When V3Te4Se2 (space group P3m1) is calculated with r²SCAN+rVV10, the NN V–Se separation is 2.55 Å and the NN V–Te separation is 2.69 Å.
We ran PBE0 on C on O's site next to a vacancy of O in alpha-quartz SiO2 (space group P3221) (remark: the host may rearrange around C_O–v_O(+4); C_O–v_O(+4) may not be converged) and found that its metastable trap level Et − Ev (4+/3+) is 0.94 eV.
We ran r²SCAN + SOC on electrons in BaCu2GeS4 (space group P3121) and found that its Seebeck coefficient at 900 K and a carrier concentration of 1e+18 cm⁻³ is -628 μV K⁻¹, its Seebeck coefficient at 900 K and a carrier concentration of 1e+19 cm⁻³ is -431 μV K⁻¹, its Seebeck coefficient at 900 K and a carrier concentration of 1e+20 cm⁻³ is -244 μV K⁻¹ and its Seebeck coefficient at 900 K and a carrier concentration of 1e+21 cm⁻³ is -85 μV K⁻¹.
We ran r2SCAN on Ba₅Nb₄O₁₅ (space group P3̄m1, trigonal) and found that its E_f is -3.19 eV per atom.